DFT-PBEsol predicts that Ba₂CrSbO₆ (Fm-3m, No. 225) (-0.75% biaxial strain parallel to (111)) has a largest local spin magnetic moment μ_spin of 2.473 μB, a total energy per atom referenced to zero strain of 1.564 meV atom⁻¹ and a direction-averaged in-plane stress σip (positive for tension) of -2.618 GPa.
MACE-MPA-0 (machine-learned potential) gives La₃C (lanthanum carbide) (R-3m, No. 166) an average volume per atom of 29.7 Å³ per atom.
RPA@r2SCAN predicts that the V-Ni-Pd compound V₂Ni₃Pd (Pmm2, No. 25) has a ΔHf of -0.24 eV per atom.
DFT-r2SCAN predicts that InMoSbO₆ (P4₂nm, No. 102) has a per-axis rms displacement of In atoms from equilibrium at 0 K of 0.032 angstrom, a per-axis rms displacement of Mo atoms from equilibrium at 0 K of 0.030 angstrom, a per-axis rms displacement of Sb atoms from equilibrium at 0 K of 0.028 angstrom and a per-axis rms displacement of O atoms from equilibrium at 0 K of 0.054 angstrom.
SCAN gives In(OH)₃ (R-3, No. 148) a cell parameter a of 11.280 angstrom and a c-axis lattice parameter of 6.833 angstrom.
r2SCAN+rVV10 shifted to the HSE06 gap predicts that C₉H₁₀N₂O₅ (P-1, No. 2) has a long-wavelength refractive index of 1.70, a high-frequency dielectric constant of 2.90, a real refractive index (589 nm) of 1.74, a long-wavelength birefringence of 0.291, an optical birefringence at 589 nm of 0.320 and an Abbe's number of 30.
r2SCAN+rVV10 predicts that CaMg₅Sb₄ (calcium magnesium antimonide) (P-3m1, No. 164) has a per-axis rms displacement of Ca atoms from equilibrium at 298 K of 0.113 angstrom, a per-axis rms displacement of Mg atoms from equilibrium at 298 K of 0.125 angstrom and a per-axis rms displacement of Sb atoms from equilibrium at 298 K of 0.106 angstrom.
DFT-HSE06 gives TlGe₂VBr₈ (P-3, No. 147) a maximum absolute local magnetic moment on V (atomic-sphere integration) of 1.83 μB.
DFT-HSE06 predicts that LaHS₂ (P2₁/m, No. 11) (-3% strain along [100], no Poisson relaxation) has a lowest Γ-point phonon frequency excluding acoustic modes (imaginary reported as negative) of 68.50 cm-1.
r2SCAN+D3(BJ) gives the (010) surface of RbHS (P21/m) (15.1 Å film) a calculated energy gap of 3.59 eV.
r2SCAN+U predicts that cebaite Ba₃Ce₂(CO₃)₅F₂ has an electron occupation of the 5p subshell per barium atom of 6.0, an occupied Ba 5p band center relative to the valence band maximum of -12.53 eV, an electron occupation of the 5d subshell per cerium atom of 1.1, an occupied Ce 5d band center relative to the valence band maximum of -5.67 eV, an electron occupation of the 4f subshell per cerium atom of 1.2 and an occupied Ce 4f band center relative to the valence band maximum of -0.20 eV.
r2SCAN+U predicts that Mg₂FeTaO₆ (magnesium iron tantalum oxide) (R3, No. 146) has a distance between the nearest tantalum and oxygen atoms of 1.92 angstrom, a distance between the nearest iron and oxygen atoms of 1.95 angstrom and a distance between the nearest magnesium and oxygen atoms of 2.03 angstrom.